* K2UO4 (potassium monouranate) in #139, native potassium interstitial, in the growth that favours it most: r²SCAN with HSE06 band edges defect formation energy at the valence band maximum (q = +1) -2.09 eV
* Sb2Se3 (diantimony triselenide) in #12, antimony-site magnesium, site 4i at 0.3 0 0.86, in the growth that favours it most: r²SCAN+rVV10 with HSE06 band edges defect formation energy at the valence band maximum (q = +1) 0.81 eV, defect formation energy at the valence band maximum (q = 0) 0.17 eV, defect formation energy at the valence band maximum (q = -1) 0.17 eV
* CsTa3O6(SeO3)2 in P-3m1, interstitial O, in the growth that favours it most: r²SCAN with HSE06 band edges (remark: further charges may be stable) defect formation energy at the valence band maximum (q = +2) -0.49 eV, defect formation energy at the valence band maximum (q = +1) 1.02 eV, defect formation energy at the valence band maximum (q = 0) 2.58 eV, defect formation energy at the valence band maximum (q = -1) 5.02 eV
* MgCdSi2P4 in #82, phosphorus-site vacancy, in the growth that favours it most: r²SCAN with HSE06 band edges defect formation energy at the valence band maximum (q = -3) 9.22 eV
* tetragonal lithium metaborate, oxygen-site vacancy, in the growth that favours it most: r²SCAN with HSE06 band edges (remark: further charges may be stable) defect formation energy at the valence band maximum (q = +2) -6.01 eV, defect formation energy at the valence band maximum (q = +1) -1.64 eV, defect formation energy at the valence band maximum (q = 0) 2.55 eV
* CsAsSe2 in Pbca, Se on As's site, in the growth that favours it most: r²SCAN+rVV10 with HSE06 band edges defect formation energy at the valence band maximum (q = +1) 0.48 eV, defect formation energy at the valence band maximum (q = 0) 0.75 eV, defect formation energy at the valence band maximum (q = -1) 1.72 eV
* Tb3CuSnS7 in P63, Zr on Tb's site, in the growth that favours it most: r²SCAN with HSE06 band edges defect formation energy at the valence band maximum (q = +1) -0.31 eV
* Ba4MgSi2N6 in #70, barium-site potassium, site 16g at 0.12 0.12 0.47, in the growth that favours it most: r²SCAN with HSE06 band edges (remark: further charges may be stable) defect formation energy at the valence band maximum (q = 0) 1.77 eV, defect formation energy at the valence band maximum (q = -1) 2.23 eV
* Ba3(AsO4)2 (tribarium diarsenate) in #166, arsenic-site vacancy, in the growth that favours it most: r²SCAN with HSE06 band edges defect formation energy at the valence band maximum (q = +2) -1.22 eV, defect formation energy at the valence band maximum (q = +1) 0.91 eV, defect formation energy at the valence band maximum (q = 0) 4.12 eV, defect formation energy at the valence band maximum (q = -1) 7.11 eV, defect formation energy at the valence band maximum (q = -2) 10.75 eV
* Cu2ZnIn2S5 (copper zinc indium sulfide) in #8, sulfur-site vacancy, site 2a at 0.5 0 0.77, in the growth that favours it most: r²SCAN with HSE06 band edges (remark: further charges may be stable) defect formation energy at the valence band maximum (q = +2) 1.17 eV, defect formation energy at the valence band maximum (q = 0) 1.35 eV
* hexagonal cadmium(II) selenide, cadmium-site indium, in the growth that favours it most: r²SCAN+rVV10 with HSE06 band edges (remark: further charges may be stable) defect formation energy at the valence band maximum (q = +1) -1.23 eV, defect formation energy at the valence band maximum (q = 0) 0.33 eV
* Pb3ZrTi2O9 (lead zirconium titanium oxide) in #25, lead-site thallium, site 2g at 0 0.33 0.0, in the growth that favours it most: r²SCAN with HSE06 band edges defect formation energy at the valence band maximum (q = +1) 0.23 eV, defect formation energy at the valence band maximum (q = -1) 1.64 eV
* MgBeSe2 (magnesium beryllium selenide) in #122, magnesium-site erbium, in the growth that favours it most: r²SCAN with HSE06 band edges (remark: further charges may be stable) defect formation energy at the valence band maximum (q = +1) -0.68 eV, defect formation energy at the valence band maximum (q = 0) 2.41 eV, defect formation energy at the valence band maximum (q = -1) 6.09 eV, defect formation energy at the valence band maximum (q = -2) 10.44 eV
* InAl3As4 in P-43m, Al on In's site, in the growth that favours it most: r²SCAN with HSE06 band edges defect formation energy at the valence band maximum (q = 0) -0.06 eV
* calcium metagermanate wollastonite, oxygen-site fluorine, site 2i at 0.23 0.64 0.54, in the growth that favours it most: r²SCAN with HSE06 band edges defect formation energy at the valence band maximum (q = +1) -2.22 eV, defect formation energy at the valence band maximum (q = 0) 1.65 eV, defect formation energy at the valence band maximum (q = -1) 4.81 eV
* Ag2PSe3 (silver hexaselenohypodiphosphate) in #19, selenium-site arsenic, site 4a at 0.21 0.88 0.74, in the growth that favours it most: r²SCAN with HSE06 band edges defect formation energy at the valence band maximum (q = -1) 1.50 eV
* smirnite (Bi2O2(TeO3)), oxygen-site chlorine, site 4c at 0.21 0.25 0.35, in the growth that favours it most: r²SCAN+rVV10 with HSE06 band edges defect formation energy at the valence band maximum (q = +1) -1.03 eV, defect formation energy at the valence band maximum (q = -1) 4.46 eV
* Be2Ge2AsP3 in #5, antisite arsenic on the phosphorus sublattice, site 4c at 0.25 0.26 0.77, in the growth that favours it most: r²SCAN with HSE06 band edges defect formation energy at the valence band maximum (q = 0) 0.05 eV
* CaZn2Sb2 in P-3m1, Zn on Sb's site, in the growth that favours it most: r²SCAN+rVV10 with HSE06 band edges defect formation energy at the valence band maximum (q = 0) 1.85 eV, defect formation energy at the valence band maximum (q = -1) 1.86 eV, defect formation energy at the valence band maximum (q = -2) 2.31 eV, defect formation energy at the valence band maximum (q = -3) 2.88 eV
* ordered Cd0.5Zn0.5Te in #156, tellurium-site fluorine, site 1a at 0 0 0.38, in the growth that favours it most: r²SCAN+rVV10 with HSE06 band edges defect formation energy at the valence band maximum (q = +1) 0.86 eV, defect formation energy at the valence band maximum (q = 0) 2.43 eV, defect formation energy at the valence band maximum (q = -1) 3.05 eV
* Ga4SnS7 (gallium tin sulfide) in #7, gallium-site vacancy, site 2a at 0.5 0.07 0.0, in the growth that favours it most: r²SCAN with HSE06 band edges (remark: further charges may be stable) defect formation energy at the valence band maximum (q = -3) 6.66 eV
* AgGaSiS4 in #82, antisite silicon on the gallium sublattice, in the growth that favours it most: r²SCAN with HSE06 band edges defect formation energy at the valence band maximum (q = +1) -0.94 eV, defect formation energy at the valence band maximum (q = -1) 4.73 eV
* Sb2TeS2 in #160, sulfur-site vacancy, site 3a at 0 0 0.83, in the growth that favours it most: r²SCAN+rVV10 with HSE06 band edges (remark: further charges may be stable) defect formation energy at the valence band maximum (q = +2) -1.05 eV, defect formation energy at the valence band maximum (q = 0) 0.65 eV
* RbSmO2 (rubidium samarium oxide) in #166, antisite rubidium on the samarium sublattice, in the growth that favours it most: r²SCAN with HSE06 band edges (remark: further charges may be stable) defect formation energy at the valence band maximum (q = -1) 3.50 eV, defect formation energy at the valence band maximum (q = -2) 5.05 eV